Simulation summary

[optB88-vdW] BBaBrO3Pb (space group #143): direction-averaged hole mass mh (harmonic mean) = 2.202 m0, highest phonon frequency at q = 0 for the cell used in the calculation = 1193 cm^-1
[TASK] C6H10O6 (space group #5), at a pressure of 6 GPa: direction-averaged hole mass mh (harmonic mean) = 1.888 m0
[PBEsol] K4O6SSe (space group #156) (remark: doubtful): direction-averaged hole mass mh (harmonic mean) = 6.137 m0
[TASK] Br3Ca3Sb (space group #221): direction-averaged hole mass mh (harmonic mean) = 0.450 m0
[r2SCAN+SOC] AgInSTe (space group #9): direction-averaged hole mass mh (harmonic mean) = 0.210 m0
[r²SCAN] Ag2Cl4Mn (space group #82): direction-averaged hole mass mh (harmonic mean) = 1.633 m0, largest local magnetic moment (spin contribution) = 4.454 μ_B
[PBEsol] Na3S3SeV (space group #160) (remark: doubtful): direction-averaged hole mass mh (harmonic mean) = 4.798 m0
[r²SCAN] KLiO4Zn3 (space group #8), (001) in-plane biaxial strain of +0.5%: direction-averaged hole mass mh (harmonic mean) = 1.134 m0, E_strain = 0.154 meV/atom, ⟨σ∥⟩ (tension positive) = 0.695 GPa